crystal  space group  theory  result
GaAuScY  F-43m  PET-OMAD-S (machine-learned potential)  unit cell volume 328.4 Å³; number of formula units Z 4; volume per atom 20.53 Å³
PtSnTiS6  P3m1  HSE06+D3(BJ)  conventional cell volume 172.1 Å³; number of formula units Z 1
NbCoO4  C2/m  BEEF-vdW  unit cell volume (24 atoms) 292.6 Å³
Ga4BP4Sb  R3m  MACE-MPA-0 (machine-learned potential)  volume of the unit cell (hexagonal axes) 612.2 Å³; number of atoms in the cell 30; volume per atom 20.41 Å³
Cd3Ti9CN2  P-3m1  MACE-MPA-0 (machine-learned potential)  conventional cell volume 221.9 Å³; number of formula units Z 1
ZrCoTlSe3  P21/m  r2SCAN+rVV10  volume of the conventional unit cell (Z = 2) 293.0 Å³
GaIn5N6  P31m  GFN1-xTB (tight binding)  unit-cell volume 198.2 Å³; number of atoms in the cell 12
RuTiW4Ta4  P-1  r²SCAN  unit cell volume 164.2 Å³; number of formula units Z 1; volume per atom 16.42 Å³
Ag7In  Fmmm  PET-OMAD-S (machine-learned potential)  conventional cell volume (Z = 4) 548.6 Å³
HgCd2H6  Immm  LDA  volume of the conventional unit cell (Z = 2) 199.4 Å³
Si2HCl  P3m1  r²SCAN  unit cell volume (Z = 1) 86.20 Å³; volume per atom 21.55 Å³
YInSc2N4  Cmmm  GGA-PBEsol  unit cell volume (16 atoms) 197.3 Å³